Calculated properties

Cs$_3$Pb$_2$NpS$_6$ [C2/m, monoclinic] by r2SCAN+rVV10 → energy offset ΔE to the next same-spin valence band 0.15 eV